Computed values

Within DFT-LDA, tetragonal Pt3Cu [I4/mmm, no. 139] is found to have a cell volume (Z = 2) of 111.9 Å³ and a volume per atom of 13.99 Å³.
hexagonal AgInSn2 [P-6m2, no. 187] was studied in SCAN, where its cell volume equals 205.3 Å³, its number of atoms in the cell equals 8 and its volume per atom equals 25.66 Å³.